DFT results

According to DFT (r2SCAN), Co₄Mn₃Fe (Im3̄m, cubic) has a lowest Γ-point phonon frequency excluding acoustic modes (imaginary reported as negative) of 187.6 cm-1.

At the DFT (r2SCAN) level, La2Au3ZnIn4 (P-4m2) shows a density of states at the Fermi level with spin-orbit coupling of 0.44 per eV per atom.

According to hybrid DFT (HSE06), the Ca 2p3/2 core level of CaMg₂As₂ (P3̄m1, trigonal) has an E_B measured from E_VBM of 345.23 eV.

At the DFT (r2SCAN) level, Ba2PbB6O12 (R-3c) shows a mean atoms-in-molecules (AIM) charge on Ba of 1.69 e, a mean atoms-in-molecules (AIM) charge on Pb of 1.50 e, a mean atoms-in-molecules (AIM) charge on B of 2.41 e and a mean atoms-in-molecules (AIM) charge on O of -1.61 e.

According to r2SCAN+rVV10, ML GaS contacted by Pd (111) has an unrelaxed work of separation W_sep of 1.140 J/m2, an equilibrium interlayer distance d_eq of 2.22 Å, a WF of the contact of 5.358 eV and an E_vac(with sheet) − E_vac(without sheet) of -0.677 eV.

At the r2SCAN with HSE06 band edges level, O vacancy in scheelite-type SrMoO4 (I41/a) (in the growth that favours it most) (remark: further charges may be stable) shows a charge-state +2 formation energy (E_F at the VB maximum) of -4.00 eV, a charge-state +1 formation energy (E_F at the VB maximum) of -1.65 eV and a charge-state 0 formation energy (E_F at the VB maximum) of 1.91 eV.

According to r2SCAN+rVV10, Ta₅Te₈ (C2/m, monoclinic) has a density of states at the Fermi energy of 0.38 per eV per atom.

At the DFT (r2SCAN) level, V₃Mo₂Cr (Cmmm, orthorhombic) shows a chromium electric field gradient (V_zz) of -0.58 ×10²¹ V/m², an asymmetry parameter η of the Cr EFG tensor of 0.17, an absolute value of eQV_zz/h at the chromium nucleus of 2.11 MHz and a maximum chromium nuclear quadrupole resonance (NQR) frequency of 1.06 MHz.

According to PET-MAD-S 1.6 (machine-learned potential), ZrGe₅Ta₂C₂ (I4/mmm, tetragonal) has a heat of formation of 0.78 eV per atom.

At the DFT (r2SCAN) level, LaGa₂Al₂ (I4/mmm, tetragonal) shows a density of states at the Fermi energy of 0.45 per eV per atom.

At the DFT (r2SCAN) level, Sr₂Ag (C2/m, monoclinic) shows a silver electric field gradient (V_zz) of -3.93 ×10²¹ V/m² and an asymmetry parameter η of the Ag EFG tensor of 0.27.

At the r2SCAN shifted to the HSE06 gap level, CsAgC₂ (P4₂/mmc, tetragonal) shows an ordinary index n_o at 589 nm (E ⊥ c) of 1.94 and a n_c(589 nm) of 1.72.